Simulation summary

## B5GaMg2Ti2 (space group P-3m1)
DFT-r2SCAN results
ΔEf: -0.69 eV/atom

## CsP2Se7Y (space group C2)
r2SCAN+rVV10 results
ΔEf: -0.84 eV/atom

## Br4LiTe (space group Cccm)
r2SCAN+rVV10 results
ΔEf: -0.79 eV/atom

## Au2CeSi2 (space group I4/mmm)
PET-OMat-S (machine-learned potential) results
ΔEf: -0.60 eV/atom

## ordered PbZr0.75Ti0.25O3 (space group I4mm)
DFT-r2SCAN results
ΔEf: -2.65 eV/atom

## IrPt8 (space group I4/mmm)
DFT-r2SCAN results
ΔEf: 0.04 eV/atom

## Co4Pt5 (space group I4/mmm)
DFT-r2SCAN results
ΔEf: -0.10 eV/atom

## AlInSe3 (space group R3m)
r2SCAN+rVV10 results
remark: doubtful: it includes the strain energy of another functional's geometry
ΔEf: -0.78 eV/atom

## Rh3Ta4 (space group P6/mmm)
DFT-HSE06 results
remark: doubtful: it includes the strain energy of another functional's geometry
ΔEf: -0.51 eV/atom

## CaPb2P2 (space group P63/mmc)
r2SCAN+rVV10 results
ΔEf: -0.58 eV/atom

## GaGe2Rh (space group Cmcm)
DFT-r2SCAN results
ΔEf: -0.23 eV/atom

## La2HfPt4Ge3 (space group P-4m2)
DFT-r2SCAN results
ΔEf: -1.04 eV/atom

## Ru4Sc11 (space group Fm-3m)
DFT-r2SCAN results
ΔEf: -0.41 eV/atom

## FeGa2MnPt4 (space group P4/mmm)
DFT-r2SCAN results
ΔEf: -0.59 eV/atom

## AgCuIn4 (space group P4/mmm)
DFT-HSE06 results
ΔEf: -0.04 eV/atom

## LaPdPt (space group Cmcm)
DFT-r2SCAN results
ΔEf: -0.99 eV/atom